DFT results

crystal	space group	theory	result
tetragonal AlLa5Ni2	I4/mcm	r2SCAN meta-GGA	PDOS(EF) of lanthanum 5d orbitals per eV per atom of La 0.83; PDOS(EF) of lanthanum 4f orbitals per eV per atom of La 0.087; PDOS(EF) of nickel 3d orbitals per eV per atom of Ni 0.29; PDOS(EF) of aluminum 3p orbitals per eV per atom of Al 0.53
monoclinic Mn3Ni4Zr2	C2/m	r2SCAN meta-GGA	PDOS(EF) of zirconium 4d orbitals per eV per atom of Zr 0.86; PDOS(EF) of manganese 3d orbitals per eV per atom of Mn 0.57; PDOS(EF) of nickel 3d orbitals per eV per atom of Ni 0.44
monoclinic At6K3Yb	C2	r2SCAN+rVV10	PDOS(EF) of ytterbium 5d orbitals per eV per atom of Yb 0.010; PDOS(EF) of ytterbium 4f orbitals per eV per atom of Yb 2.03; PDOS(EF) of astatine 6p orbitals per eV per atom of At 0.30
orthorhombic Au4Pd3Zn2	Immm	r2SCAN meta-GGA	PDOS(EF) of palladium 4d orbitals per eV per atom of Pd 0.23; PDOS(EF) of gold 5d orbitals per eV per atom of Au 0.095; PDOS(EF) of zinc 3d orbitals per eV per atom of Zn 0.006
tetragonal As3La2Rh4Sc	P-4m2	r2SCAN meta-GGA	PDOS(EF) of lanthanum 5d orbitals per eV per atom of La 0.72; PDOS(EF) of lanthanum 4f orbitals per eV per atom of La 0.093; PDOS(EF) of scandium 3d orbitals per eV per atom of Sc 0.71; PDOS(EF) of rhodium 4d orbitals per eV per atom of Rh 0.55; PDOS(EF) of arsenic 4s orbitals per eV per atom of As 0.019; PDOS(EF) of arsenic 4p orbitals per eV per atom of As 0.30
Au8Sn3Bi3	C2/m	r2SCAN meta-GGA	PDOS(EF) of gold 5d orbitals per eV per atom of Au 0.095; PDOS(EF) of tin 5s orbitals per eV per atom of Sn 0.083; PDOS(EF) of tin 5p orbitals per eV per atom of Sn 0.54; PDOS(EF) of bismuth 6s orbitals per eV per atom of Bi 0.018; PDOS(EF) of bismuth 6p orbitals per eV per atom of Bi 0.58
monoclinic Ca2Pt2Sn	C2/c	r2SCAN meta-GGA	PDOS(EF) of calcium 3d orbitals per eV per atom of Ca 0.33; PDOS(EF) of platinum 5d orbitals per eV per atom of Pt 0.28; PDOS(EF) of tin 5s orbitals per eV per atom of Sn 0.032; PDOS(EF) of tin 5p orbitals per eV per atom of Sn 0.76
tetragonal AsGaPd2Sr	P4/nmm	r2SCAN meta-GGA	PDOS(EF) of strontium 4d orbitals per eV per atom of Sr 0.55; PDOS(EF) of palladium 4d orbitals per eV per atom of Pd 0.45; PDOS(EF) of gallium 4s orbitals per eV per atom of Ga 0.059; PDOS(EF) of gallium 4p orbitals per eV per atom of Ga 0.68; PDOS(EF) of arsenic 4s orbitals per eV per atom of As 0.039; PDOS(EF) of arsenic 4p orbitals per eV per atom of As 0.77
tetragonal Ag2F6In	P42/mnm	r2SCAN meta-GGA	PDOS(EF) of silver 4d orbitals per eV per atom of Ag 1.01; PDOS(EF) of indium 5s orbitals per eV per atom of In 0.009; PDOS(EF) of indium 5p orbitals per eV per atom of In 0.015; PDOS(EF) of fluorine 2p orbitals per eV per atom of F 0.13
tetragonal Ba3In4Y	P4/mmm	r2SCAN meta-GGA	PDOS(EF) of barium 5d orbitals per eV per atom of Ba 0.47; PDOS(EF) of yttrium 4d orbitals per eV per atom of Y 0.90; PDOS(EF) of indium 5s orbitals per eV per atom of In 0.043; PDOS(EF) of indium 5p orbitals per eV per atom of In 0.54
tetragonal Pt3RuSc4	P4/mmm	r2SCAN meta-GGA	PDOS(EF) of scandium 3d orbitals per eV per atom of Sc 0.37; PDOS(EF) of ruthenium 4d orbitals per eV per atom of Ru 0.32; PDOS(EF) of platinum 5d orbitals per eV per atom of Pt 0.29
orthorhombic Ru2Y2Zn	Immm	r2SCAN meta-GGA	PDOS(EF) of yttrium 4d orbitals per eV per atom of Y 0.48; PDOS(EF) of ruthenium 4d orbitals per eV per atom of Ru 0.84; PDOS(EF) of zinc 3d orbitals per eV per atom of Zn 0.020
Sc3MgZn8	P3m1	r2SCAN meta-GGA	PDOS(EF) of scandium 3d orbitals per eV per atom of Sc 1.30; PDOS(EF) of zinc 3d orbitals per eV per atom of Zn 0.012
orthorhombic Ba2Ga3Pt	Pmm2	r2SCAN meta-GGA	PDOS(EF) of barium 5d orbitals per eV per atom of Ba 0.38; PDOS(EF) of platinum 5d orbitals per eV per atom of Pt 0.22; PDOS(EF) of gallium 4s orbitals per eV per atom of Ga 0.036; PDOS(EF) of gallium 4p orbitals per eV per atom of Ga 0.46
rhombohedral Al2BaPt	R-3m	r2SCAN meta-GGA	PDOS(EF) of barium 5d orbitals per eV per atom of Ba 0.83; PDOS(EF) of platinum 5d orbitals per eV per atom of Pt 0.20; PDOS(EF) of aluminum 3p orbitals per eV per atom of Al 0.44
tetragonal CuPd4Pt4	I4/mmm	r2SCAN meta-GGA	PDOS(EF) of palladium 4d orbitals per eV per atom of Pd 1.23; PDOS(EF) of platinum 5d orbitals per eV per atom of Pt 1.72; PDOS(EF) of copper 3d orbitals per eV per atom of Cu 0.49